Calculated properties

Formula & Symmetry & Functional & Calculated minimum direct energy gap [eV] \\
\hline
GdCl$_{3}$·6H$_{2}$O & P2/c & r2SCAN+rVV10 & 4.99 \\